Computed values

InCu₂Pd in P4/mmm, no. 123; PET-OMAD-S (machine-learned potential); lowest optical phonon at the zone centre (negative if imaginary) 112.2 cm⁻¹
LaFe2Ge2 in I4/mmm, +1.6% uniaxial strain along [100]; GGA-PBEsol; lowest optical phonon at the zone centre (negative if imaginary) 116.7 cm⁻¹
AlTi₂NbB in P4/mmm, no. 123, cell parameters taken from HfTi₂AlB; HSEsol; lowest optical phonon at the zone centre (negative if imaginary) 154.6 cm⁻¹
tritungsten carbide in Pnma, no. 62; GGA-PBEsol; lowest optical phonon at the zone centre (negative if imaginary) 44.28 cm⁻¹
Ca₄SiGe in R3̄m, no. 166; LDA; lowest optical phonon at the zone centre (negative if imaginary) 101.9 cm⁻¹
GaInPAs in R3m, no. 160; LDA; lowest optical phonon at the zone centre (negative if imaginary) 41.33 cm⁻¹
Co2C in Pnnm, -1.5% biaxial strain in the (001) plane; HSE; lowest optical phonon at the zone centre (negative if imaginary) 155.5 cm⁻¹
Bi₂Ga₂In₂AsSb in C2, no. 5; PET-OMat-S (machine-learned potential); lowest optical phonon at the zone centre (negative if imaginary) 31.76 cm⁻¹